First-principles data

According to r²SCAN with HSE06 band edges, crystalline Ti$_3$Rh deposited on a-HfO$_2$, interfacial oxygen 4.5 nm⁻² (remark: a learned potential made the glass; doubtful) has a Schottky barrier to the valence band of 4.265 eV.

According to r²SCAN, Au$_2$SiTe$_4$Zn (I$\bar{4}$) has an atomic volume of 29.2 Å^3/atom.

According to HSE06, CrO$_6$Y$_2$ (I$\bar{4}$2m) has a calculated band-gap energy of 3.69 eV.

According to r²SCAN+rVV10, GaAs(100) [F$\bar{4}$3m]/ZnSiAs$_2$(100) [I$\bar{4}$2d], coincidence cell 3 (remark: not checked against measurements) has a valence band offset (GaAs relative to ZnSiAs$_2$) of 0.06 eV and a conduction band offset (GaAs relative to ZnSiAs$_2$) of -0.35 eV.

According to r²SCAN+rVV10, C$_7$H$_{13}$ClN$_2$O (P$\bar{1}$) has a ratio of bulk modulus to shear modulus of 2.18, a P-wave velocity V$_P$ of 4.01 km/s, a v$_t$ of 2.14 km/s, a Debye sound velocity v$_D$ of 2.39 km/s, a Debye temperature θ$_D$ of 344 K and a minimum lattice thermal conductivity κ$_{min}$ of 1.1 W/(m K).

According to r²SCAN+rVV10, Ba$_5$Se$_4$Te (Immm) (300 K) has a κ$_{ph}$ of 4.9 W/(m K), an isotopically pure lattice thermal conductivity of 4.9 W/(m K), a κ$_{lat}$ (grain size 100 nm) of 3.2 W/(m K), a phonon thermal diffusivity of 4.5 mm²/s, a constant-volume heat capacity of 1.08 MJ/(m³ K) and a heat-capacity-weighted mean anharmonic linewidth relative to frequency (%) of 1.1.

At the r²SCAN with HSE06 band edges level, Co$_3$Ti deposited on a-SiO$_2$ (remark: a learned potential made the glass; doubtful) shows a Schottky barrier to the valence band of 5.14 eV.

According to r²SCAN, Au$_2$Ga$_4$Mg$_3$ (C2/m) has an interband ε$_2$ at 0.5 eV of 79, an interband ε$_2$ at 0.75 eV of 50, an interband ε$_2$ at 1 eV of 43, an interband ε$_2$ at 1.25 eV of 39, an interband ε$_2$ at 1.5 eV of 30 and an interband ε$_2$ at 2 eV of 28.

According to HSE06, CoMgMnO$_4$ (P2/m) has a calculated E$_g$^dir of 3.02 eV.

At the r²SCAN+U level, F$_6$MnPt (R$\bar{3}$) (600 K) shows a phononic part of the thermal conductivity for heat flow along the crystallographic a axis of 2.7 W/(m K), a lattice contribution to the b-axis thermal conductivity of 2.7 W/(m K) and a lattice thermal conductivity along the c axis of 3.9 W/(m K).

According to HSE06+D3, Cu2CdSnTeSe3 (Cm) has an atomic volume of 24.9 Å^3/atom.

According to r²SCAN, Na$_6$O$_6$Se (R$\bar{3}$) has a DOS effective mass m$_d$* of the conduction band of 0.42 m₀, a N$_c$ at room temperature of 6.8e+18 cm^-3, a gap to the next-higher conduction band of 2.88 eV, a m$_h$ of 19 m₀, a hole density-of-states effective mass of 30 m₀ and a N$_V$ (300 K) of 4e+21 cm^-3.

At the r²SCAN+U level, IrNiO$_6$Yb$_2$ (C2/m) shows a magnetic moment per atom of 0.10 μB per atom.

According to r²SCAN, GaRuZn$_2$ (P2$_1$/m) has a C$_{46}$ of -3.2 GPa.

At the r²SCANh level, Cu8HgCd15In7BS32 (P1) shows an atomic volume of 22.7 Å^3/atom.

At the r²SCAN level, Au$_{10}$BaSb (Pmmm) shows a Sb 5p electron count per atom (filled states) of 3.4 and a Sb 5p-band center vs. E$_F$ (occupied states) of -2.47 eV.